First-principles data

Rb3K2NpO6 (C2/m) was studied in DFT (r2SCAN), where its Bader volume averaged over Rb sites equals 25.9 Å^3, its Bader volume averaged over K sites equals 19.4 Å^3, its Bader volume averaged over Np sites equals 13.4 Å^3 and its Bader volume averaged over O sites equals 16.7 Å^3.
Cs2KLuSb2 (Ibam) was studied in r2SCAN+rVV10, where its Bader volume averaged over Cs sites equals 45.0 Å^3, its Bader volume averaged over K sites equals 23.1 Å^3, its Bader volume averaged over Lu sites equals 19.6 Å^3 and its Bader volume averaged over Sb sites equals 62.7 Å^3.
CrCu3Au12 (P4/mmm) was studied in DFT (r2SCAN), where its Bader volume averaged over Cr sites equals 11.2 Å^3, its Bader volume averaged over Cu sites equals 11.5 Å^3 and its Bader volume averaged over Au sites equals 18.0 Å^3.
Within DFT (r2SCAN), Yb(IO3)3 (P21/c) is found to have a Bader volume averaged over Yb sites of 12.2 Å^3, a Bader volume averaged over I sites of 16.6 Å^3 and a Bader volume averaged over O sites of 15.3 Å^3.
Ti4Nb4Ir (I4/mmm) was studied in DFT (r2SCAN), where its Bader volume averaged over Ti sites equals 12.0 Å^3, its Bader volume averaged over Nb sites equals 19.7 Å^3 and its Bader volume averaged over Ir sites equals 24.6 Å^3.
CsTl2UCl6 (R3) was studied in r2SCAN+U, where its Bader volume averaged over Cs sites equals 39.2 Å^3, its Bader volume averaged over Tl sites equals 33.9 Å^3, its Bader volume averaged over U sites equals 22.3 Å^3 and its Bader volume averaged over Cl sites equals 36.3 Å^3.
ScRhIn (Pnma) was studied in DFT (r2SCAN), where its Bader volume averaged over Sc sites equals 11.6 Å^3, its Bader volume averaged over Rh sites equals 24.8 Å^3 and its Bader volume averaged over In sites equals 21.1 Å^3.
Within r2SCAN+rVV10, Ge(SO4)2 (C2/c) is found to have a Bader volume averaged over Ge sites of 6.2 Å^3, a Bader volume averaged over S sites of 3.7 Å^3 and a Bader volume averaged over O sites of 15.4 Å^3.
Mg8RhPd2 (C2/m) was studied in DFT (r2SCAN), where its Bader volume averaged over Mg sites equals 7.3 Å^3, its Bader volume averaged over Rh sites equals 53.1 Å^3 and its Bader volume averaged over Pd sites equals 44.9 Å^3.
Within DFT (r2SCAN), monoclinic K3NaCr2O8 is found to have a Bader volume averaged over K sites of 19.2 Å^3, a Bader volume averaged over Na sites of 8.1 Å^3, a Bader volume averaged over Cr sites of 7.1 Å^3 and a Bader volume averaged over O sites of 17.5 Å^3.
Sc2Rh6C (Fm-3m) was studied in DFT (r2SCAN), where its Bader volume averaged over Sc sites equals 9.6 Å^3, its Bader volume averaged over Rh sites equals 16.5 Å^3 and its Bader volume averaged over C sites equals 6.9 Å^3.
Within DFT (r2SCAN), SrCa2Ti2O7 (I4/mmm) is found to have a Bader volume averaged over Sr sites of 15.4 Å^3, a Bader volume averaged over Ca sites of 12.1 Å^3, a Bader volume averaged over Ti sites of 6.5 Å^3 and a Bader volume averaged over O sites of 13.4 Å^3.